TaOBr2Cl (space group C2/m, No. 12) / r2SCAN+rVV10 / electron occupation of the 5d subshell per tantalum atom: 2.7 / occupied Ta 5d band center relative to the valence band maximum: -3.32 eV / electron occupation of the 2p subshell per oxygen atom: 4.8 / occupied O 2p band center relative to the valence band maximum: -3.14 eV / electron occupation of the 4p subshell per bromine atom: 5.2 / occupied Br 4p band center relative to the valence band maximum: -1.55 eV